First-principles data

AgLi5H4At2 (C222) by PET-MAD-S 1.6 (machine-learned potential) → conventional cell volume 378.7 Å³, number of atoms in the cell 24, volume per atom 15.78 Å³
SnIn2N (P63/mmc) by HSE → unit-cell volume (8 atoms) 158.8 Å³, volume per atom 19.85 Å³
GaCu3Zr2 (Fmmm) by GGA-PBEsol → cell volume V 733.1 Å³, number of atoms in the cell 48
Na4TiP2O9 (Cmme) by GGA-PBEsol → unit cell volume 830.3 Å³, number of formula units Z 4, volume per atom 12.97 Å³